formula & functional & remark & result \\
\hline
a-Ge7Sb31Se62 (at.%) & r²SCAN+rVV10 & a learned potential made the glass; this method failed its lab check; its conductivities tend to be low & AF thermal conductivity at 600 K 0.165 W/(m K) \\
a-(ZrO2)0.913(Al2O3)0.087 & r²SCAN+rVV10 & a learned potential made the glass; this method failed its lab check; its conductivities tend to be low & AF thermal conductivity at 100 K 0.484 W/(m K); AF thermal conductivity at 150 K 0.700 W/(m K); AF thermal conductivity at 200 K 0.855 W/(m K); AF thermal conductivity at 250 K 0.964 W/(m K); AF thermal conductivity at 400 K 1.14 W/(m K); AF thermal conductivity at 500 K 1.19 W/(m K) \\
a-In2O3–ZnO (52.7 mol% In2O3, 47.3 mol% ZnO) & r²SCAN+rVV10 & a learned potential made the glass; this method failed its lab check; its conductivities tend to be low & AF thermal conductivity at 100 K 0.470 W/(m K); AF thermal conductivity at 150 K 0.616 W/(m K); AF thermal conductivity at 200 K 0.715 W/(m K); AF thermal conductivity at 250 K 0.781 W/(m K); AF thermal conductivity at 400 K 0.879 W/(m K); AF thermal conductivity at 500 K 0.907 W/(m K) \\
a-(SiO2)0.718(B2O3)0.176(ZrO2)0.106 & r²SCAN+rVV10 & a learned potential made the glass; this method failed its lab check; its conductivities tend to be low & AF thermal conductivity at 100 K 0.380 W/(m K); AF thermal conductivity at 150 K 0.504 W/(m K); AF thermal conductivity at 200 K 0.591 W/(m K); AF thermal conductivity at 250 K 0.655 W/(m K); AF thermal conductivity at 400 K 0.776 W/(m K); AF thermal conductivity at 500 K 0.824 W/(m K) \\
a-Si19C53O9H19 (at.%, 2.348 g/cm3) & r²SCAN+rVV10 & a learned potential made the glass; this method failed its lab check; its conductivities tend to be low & AF thermal conductivity at 100 K 0.394 W/(m K); AF thermal conductivity at 150 K 0.609 W/(m K); AF thermal conductivity at 200 K 0.776 W/(m K); AF thermal conductivity at 250 K 0.904 W/(m K); AF thermal conductivity at 400 K 1.13 W/(m K); AF thermal conductivity at 500 K 1.22 W/(m K) \\
a-(SiO2)0.577(MgO)0.392(Al2O3)0.031 & r²SCAN+rVV10 & a learned potential made the glass; this method failed its lab check; its conductivities tend to be low & AF thermal conductivity at 100 K 0.501 W/(m K); AF thermal conductivity at 150 K 0.723 W/(m K); AF thermal conductivity at 200 K 0.876 W/(m K); AF thermal conductivity at 250 K 0.983 W/(m K); AF thermal conductivity at 400 K 1.16 W/(m K); AF thermal conductivity at 500 K 1.22 W/(m K) \\
amorphous As18P9Se52Te21 & r²SCAN+rVV10 & a learned potential made the glass; this method failed its lab check; its conductivities tend to be low & AF thermal conductivity at 100 K 0.128 W/(m K); AF thermal conductivity at 150 K 0.134 W/(m K); AF thermal conductivity at 200 K 0.136 W/(m K); AF thermal conductivity at 250 K 0.137 W/(m K); AF thermal conductivity at 400 K 0.138 W/(m K); AF thermal conductivity at 500 K 0.138 W/(m K) \\
a-Zr0.47Al0.31Hf0.11Y0.11O0.8N0.66 & r²SCAN+rVV10 & a learned potential made the glass; this method failed its lab check; its conductivities tend to be low & AF thermal conductivity at 100 K 0.427 W/(m K); AF thermal conductivity at 150 K 0.611 W/(m K); AF thermal conductivity at 200 K 0.750 W/(m K); AF thermal conductivity at 250 K 0.851 W/(m K); AF thermal conductivity at 400 K 1.02 W/(m K); AF thermal conductivity at 500 K 1.07 W/(m K) \\
a-Ge14As26S60 (at.%) & r²SCAN+rVV10 & a learned potential made the glass; this method failed its lab check; its conductivities tend to be low & AF thermal conductivity at 100 K 0.154 W/(m K); AF thermal conductivity at 150 K 0.172 W/(m K); AF thermal conductivity at 200 K 0.182 W/(m K); AF thermal conductivity at 250 K 0.188 W/(m K); AF thermal conductivity at 400 K 0.195 W/(m K); AF thermal conductivity at 500 K 0.197 W/(m K) \\
a-(TiO2)0.556(Ta2O5)0.235(BaO)0.21 & r²SCAN+rVV10 & a learned potential made the glass; this method failed its lab check; its conductivities tend to be low & AF thermal conductivity at 100 K 0.351 W/(m K); AF thermal conductivity at 150 K 0.482 W/(m K); AF thermal conductivity at 200 K 0.579 W/(m K); AF thermal conductivity at 250 K 0.650 W/(m K); AF thermal conductivity at 400 K 0.768 W/(m K); AF thermal conductivity at 500 K 0.806 W/(m K) \\
a-HfO2–SiO2 (95 mol% HfO2, 5 mol% SiO2) & r²SCAN+rVV10 & a learned potential made the glass; this method failed its lab check; its conductivities tend to be low & AF thermal conductivity at 100 K 0.405 W/(m K); AF thermal conductivity at 150 K 0.555 W/(m K); AF thermal conductivity at 200 K 0.669 W/(m K); AF thermal conductivity at 250 K 0.753 W/(m K); AF thermal conductivity at 400 K 0.890 W/(m K); AF thermal conductivity at 500 K 0.933 W/(m K) \\
a-(TiO2)0.644(Ta2O5)0.13(PbO)0.136(SiO2)0.09 & r²SCAN+rVV10 & a learned potential made the glass; this method failed its lab check; its conductivities tend to be low & AF thermal conductivity at 100 K 0.390 W/(m K); AF thermal conductivity at 150 K 0.561 W/(m K); AF thermal conductivity at 200 K 0.687 W/(m K); AF thermal conductivity at 250 K 0.779 W/(m K); AF thermal conductivity at 400 K 0.934 W/(m K); AF thermal conductivity at 500 K 0.984 W/(m K) \\
a-(Ga2O3)0.46(ZnO)0.467(SnO2)0.073 & r²SCAN+rVV10 & a learned potential made the glass; this method failed its lab check; its conductivities tend to be low & AF thermal conductivity at 600 K 0.913 W/(m K) \\
a-In15Se66S19 (at.%) & r²SCAN+rVV10 & a learned potential made the glass; this method failed its lab check; its conductivities tend to be low & AF thermal conductivity at 100 K 0.134 W/(m K); AF thermal conductivity at 150 K 0.141 W/(m K); AF thermal conductivity at 200 K 0.144 W/(m K); AF thermal conductivity at 250 K 0.145 W/(m K); AF thermal conductivity at 400 K 0.147 W/(m K); AF thermal conductivity at 500 K 0.147 W/(m K) \\
a-In2O3–ZnO–Ga2O3 (31.1 mol% In2O3, 51.9 mol% ZnO, 17 mol% Ga2O3) & r²SCAN+rVV10 & a learned potential made the glass; this method failed its lab check; its conductivities tend to be low & AF thermal conductivity at 600 K 0.873 W/(m K) \\
a-Si28Te72 (at.%) & r²SCAN+rVV10 & a learned potential made the glass; this method failed its lab check; its conductivities tend to be low & AF thermal conductivity at 600 K 0.111 W/(m K) \\